First-principles data

At the PBEsol+DMFT at 600 K with a fixed double counting, paramagnetic level, Co$_{2}$Hf$_{3}$Pd$_{13}$Ti$_{2}$ [P4/mmm, tetragonal] (double counting: fixed, bands: pbesol, kelvin: 600) shows a paramagnet's gap by DMFT of 0.0 eV, a mass enhancement by DMFT of 2.10, an electronic heat capacity coefficient γ by DMFT, per formula unit of 47.6 mJ/(mol K²), a paramagnet's largest lasting local moment along one axis by DMFT of 0.72 μB and a largest instantaneous local moment along one axis by DMFT of 1.62 μB.